Simulation summary

DFT-r2SCAN predicts that tetragonal Ir₅Nb₄Zr in No. 123 has a cell volume per atom of 16.2 Å3/atom. r2SCAN, at 300 K with vibrations gives spinel Ga₂O₄Zn a mean atomic volume at T = 300 K (r²SCAN, lattice vibrations included) of 10.43 Å3/atom. DFT-r2SCAN gives orthorhombic TiW in No. 51 a N(E_F) including spin-orbit coupling of 1.10 per eV per atom and a spin-orbit-corrected cohesive energy E_coh of 6.10 eV atom⁻¹. SCAN+rVV10 gives rhombohedral Al₂As₄In₃N in No. 160 (on the lattice of In3Al2NP4) an electronic density of states near the Fermi level (within about 0.2 eV) of 0.049 states/eV per atom. DFT-HSE06 gives monoclinic In₈PdSn₂ in No. 12 a computed E_gap of 0.00 eV. DFT-r2SCAN predicts that hexagonal CaPd₆Si₄ in No. 187 has a Pd 4d orbital occupancy per atom of 9.3, a normalized first moment of the occupied Pd 4d projected density of states about E_F of -4.17 eV, a Si 3p orbital occupancy per atom of 2.9 and a normalized first moment of the occupied Si 3p projected density of states about E_F of -4.23 eV. DFT-r2SCAN gives cubic AlCrV₆ in No. 200 an EFG tensor eigenvalue V_zz for V of 4.95 ×10²¹ V/m², an electric field gradient asymmetry η at the vanadium nucleus of 0.75, a V NQCC (absolute value) of 6.22 MHz, a highest-frequency V NQR line of 1.25 MHz, an EFG tensor eigenvalue V_zz for Cr of 0.00 ×10²¹ V/m² and an EFG tensor eigenvalue V_zz for Al of 0.00 ×10²¹ V/m². SevenNet-0 (machine-learned potential) gives TaPd7 in Fm-3m a polycrystalline longitudinal elastic wave velocity v_l of 4.557 km/s, a polycrystalline transverse sound velocity of 2.063 km/s and a Debye characteristic temperature from elastic data of 277.6 K. DFT-r2SCAN gives tetragonal Ga₃PdRh₄ in No. 123 a σ_abs/V for a small spherical nanoparticle in water at λ = 400–700 nm of 15 μm²/μm³ and a σ_abs/V for a small spherical nanoparticle in water at λ = 700–1350 nm of 4.5 μm²/μm³. r2SCAN+rVV10 predicts that MgCd2Se2Te in P3m1 has a computed largest eigenvalue gap in the neighborhood of the Fermi level of 0.873 eV and a computed ε(lowest unoccupied) − ε(highest occupied) of 0.873 eV. DFT-PBEsol gives hexagonal AsCuZn in No. 186 (+1.6% biaxial strain in the (11-20) plane) (remark: without LO-TO splitting) a top zone-centre optical mode of 229 cm-1. r2SCAN+U shifted to the HSE06 gap predicts that triclinic CoNd₂O₁₄S₂Te₂ in No. 2 (remark: 4f levels left out) has an energy at which direct absorption first reaches 1 per micrometre of 5.10 eV, a computed onset–gap separation (E_onset − E_gap) of 0.45 eV, an energy at which direct absorption first reaches 10 per micrometre of 5.92 eV, a direct-transition absorption coefficient α(589 nm) of 0.00 per μm and an ideal solar conversion efficiency of a 0.5 micron thick PV cell without phonon-assisted absorption of 0.0 %. r2SCAN+rVV10 gives trigonal Cl₆CuKSn in No. 163 a hull distance of 49 meV/atom, a cohesive energy of 3.15 eV atom⁻¹, a ρ of 2.98 g cm⁻³ and a SOC-corrected formation energy of -1.324 eV atom⁻¹. DFT-r2SCAN predicts that monoclinic Pt₃RhW in No. 15 has an imaginary part of the dielectric constant due to interband transitions at 3 eV of 24 and an imaginary part of the dielectric constant due to interband transitions at 5 eV of 7.9. r2SCAN+rVV10 gives TaPtSe5 in Cmcm a Pt 5d partial density of states at the Fermi level per eV per Pt atom of 0.11, a Ta 5d partial density of states at the Fermi level per eV per Ta atom of 0.053 and a Se 4p partial density of states at the Fermi level per eV per Se atom of 0.23. r2SCAN+rVV10 and r2SCAN predicts that trigonal FRhS in No. 156 has a mean energy of the longitudinal polar phonons of 40 meV. DFT-r2SCAN gives tetragonal AgCuIn₄ in No. 140 a L* value of 92, a CIE a* of -1, a CIE 1976 b* coordinate of 0.00 and a chroma (C*_ab) of 1. PET-MAD-S 1.6 (machine-learned potential) gives orthorhombic BrCs₂Hg in No. 63 a bulk elastic modulus of 8 GPa. r2SCAN+rVV10 predicts that monoclinic LaNaSe₄Sr₂ in No. 10 has an effective hole mass 5° away from the [101] direction of 0.90 m0, a b-axis hole effective mass of 1.4 m0 and an effective hole mass 5° away from the [101̄] direction of 1.9 m0. DD-RSH-CAM predicts that In on Cd's site in Mg2Cd2Te3Se in C2 (remark: further charges may be stable) has a (+1/0) defect level above the top of the valence band of 2.44 eV, a (+1/0) defect level below the bottom of the conduction band of 0.44 eV, a (0/-1) defect level above the top of the valence band of 2.54 eV and a (0/-1) defect level below the bottom of the conduction band of 0.34 eV. r2SCAN+rVV10 predicts that CH4NaO7P2Sm in P21/c has an average Bader charge of Na of 0.90 e, an average Bader charge of Sm of 2.33 e, an average Bader charge of H of 0.35 e, an average Bader charge of C of -1.37 e, an average Bader charge of P of 3.69 e and an average Bader charge of O of -1.52 e. MACE-MPA-0 (machine-learned potential) gives rhombohedral CaIn₂O₆Sn in No. 146 a VRH shear modulus G of 57.75 GPa, an E_Hill of 151.6 GPa, an elastic stiffness coefficient c11 of 230.9 GPa, an elastic stiffness coefficient c12 of 114.9 GPa, an elastic stiffness coefficient c13 of 85.72 GPa and an elastic stiffness coefficient c33 of 191.7 GPa. r2SCAN+rVV10 gives tetragonal At₂Ca₂Cl₅Cs₃ in No. 139 a cell volume per atom of 36.5 Å3/atom. DFT-r2SCAN predicts that cubic CaLaPt₄ in No. 216 has an imaginary part of the dielectric constant due to interband transitions at 3 eV of 16 and an imaginary part of the dielectric constant due to interband transitions at 5 eV of 8.3.